Calculated properties

formula; symmetry; case; theory; phonon frequency below which 50% of the heat is carried [1/cm]; phonon frequency below which 90% of the heat is carried [1/cm]
RbSnSe2S; P-1; at 300 K; r2SCAN+rVV10; 25; 132
CuMgRhO4; Imma; at 300 K; DFT (r2SCAN); 65; 173
Ho3GaO6; Cmc21; at 300 K; DFT (r2SCAN); 54; 139
BPS4; I222; at 300 K; r2SCAN+rVV10; 128; 265
CsBaVS4; Pnma; at 300 K; r2SCAN+rVV10; 29; 85
Ag2MnGeTe4; I-42m; at 300 K; r2SCAN+rVV10; 23; 77
MnGeTeO6; P-31c; at 300 K; r2SCAN+U; 81; 209
MnSc2Se4; C2/m; at 300 K; DFT (r2SCAN); 57; 169